DFT results

When Ag$_3$Ca$_3$AsP$_2$ [P$\bar{6}$2m, #189] is calculated with DFT-r2SCAN, the calculated band gap is 0.0 eV.
We ran r2SCAN+rVV10 on LaTaO4 [I41/a] and found that its calculated band gap is 5.1 eV.
When Nb2VSe9 [P-1] is calculated with r2SCAN+rVV10, the calculated band gap is 0.0 eV.
We ran DFT-HSE06 on IrHgTlCl$_6$ [P312, #149] and found that its calculated band gap is 2.9 eV.
We ran DFT-r2SCAN on CuTiHf [P4/mmm, #123] and found that its calculated band gap is 0.0 eV.
We ran DFT-HSE06 on Ga$_6$InP$_7$ [Imm2, #44] and found that its calculated band gap is 2.1 eV.
When Pd$_2$Ca$_4$Sr [P2$_1$/m, #11] is calculated with DFT-r2SCAN, the calculated band gap is 0.0 eV.
When NbSe2I2 [C2/m] is calculated with DFT-HSE06, the calculated band gap is 1.8 eV.
When ordered NaSn$_{0.5}$Si$_{0.5}$S$_2$ [Pmn2$_1$, #31] is calculated with DFT-HSE06, the calculated band gap is 2.9 eV.
We ran DFT-HSE06 on V$_2$NiSe$_4$S$_2$ [C2/m, #12] and found that its calculated band gap is 0.0 eV.
When the (100) surface of BaMgS2 [Pnma] (3.6 Å film) is calculated with DFT-r2SCAN, the calculated band gap is 2.9 eV.
We ran SOGGA11-X on ordered NaSe$_{0.25}$S$_{0.75}$ [P3m1, #156] and found that its calculated band gap is 4.0 eV.
We ran DFT-HSE06 on ordered LaBr$_{0.5}$Cl$_{2.5}$ [Pm, #6] and found that its calculated band gap is 5.4 eV.
When TiMnF$_6$ [R$\bar{3}$, #148] is calculated with DFT-HSE06, the calculated band gap is 3.9 eV.
We ran DFT-HSE06 on LiIrNiGa [F-43m] and found that its calculated band gap is 0.0 eV.
We ran DFT-HSE06 on Al$_{14}$Ba$_{12}$O$_{33}$ [I$\bar{4}$, #82] and found that its calculated band gap is 3.3 eV.
When BaCo3O6 [C2/m] is calculated with DFT-HSE06, the calculated band gap is 2.7 eV.
When Ag2ZnSnS4 [C2] is calculated with WC, the calculated band gap is 0.4 eV.
When Al$_3$Np [Pm$\bar{3}$m, #221] (+4.5% axial strain in the [110] direction) is calculated with LDA+SOC (remark: not the ground state), the calculated band gap is 0.0 eV.
When UTl$_4$O$_5$ [I4/m, #87] is calculated with DFT-HSE06, the calculated band gap is 2.5 eV.
When Nd4RhBr5 [C2/m] is calculated with DFT-HSE06 (remark: 4f levels left out), the calculated band gap is 0.0 eV.
We ran DFT (LDA) on YLa$_2$Mg [P4mm, #99] ((001) in-plane biaxial strain of -1.6%) and found that its calculated band gap is 0.0 eV.
We ran DFT-HSE06 on SnGa$_4$Ba$_4$Se$_{12}$ [P$\bar{4}$2$_1$c, #114] and found that its calculated band gap is 2.4 eV. When SnGa4Ba4Se12 (P-421c) is measured, the band gap is 2.16 eV (tetragonal).
When Al$_4$InTi$_3$N$_8$ [P3m1, #156] is calculated with DFT-PBEsol, the calculated band gap is 0.0 eV.
When ThSrBa$_2$Se$_7$ [Imm2, #44] is calculated with DFT-HSE06, the calculated band gap is 1.5 eV.
We ran DFT-r2SCAN on Ce3Pt3InSn2 [Amm2] and found that its calculated band gap is 0.0 eV.
When ZrAl$_4$Mg$_2$SiN$_8$ [P1, #1] is calculated with r2SCANh, the calculated band gap is 4.5 eV.
When KPF$_6$ [Fm$\bar{3}$m, #225] is calculated with DFT-r2SCAN, the calculated band gap is 8.3 eV.
We ran DFT (LDA) on InAgPdHf [F$\bar{4}$3m, #216] and found that its calculated band gap is 0.0 eV.
We ran DFT-HSE06 on Cu5WSi4 [P4/mmm] and found that its calculated band gap is 0.0 eV.
When LiNb2O5 [P1] is calculated with DFT-HSE06, the calculated band gap is 1.5 eV.
We ran DFT-HSE06 on PdBa$_4$O$_6$ [R$\bar{3}$c, #167] and found that its calculated band gap is 2.9 eV.